Formula; Space group; Functional; Unit cell volume (Z = 2) [Å³]; Volume per atom [Å³]
CaBi2O4 (calcium bismuth oxide); C2/m, No. 12; DFT (LDA); 233.6; 16.69